First-principles data

Formula & Space group & Method & Direct absorption edge (α = 1 μm⁻¹) [eV] & Calculated absorption onset relative to the band gap [eV] & Direct absorption edge (α = 10 μm⁻¹) [eV] & α at 589 nm (direct transitions only) [per μm] & Ideal solar cell efficiency η (thickness L = 0.5 μm, direct absorption) [%] \\
\hline
Rb2ICl & R-3m & r2SCAN shifted to the HSE06 gap+SOC & 4.78 & 0.21 & 5.88 & 0.00 & 0.0 \\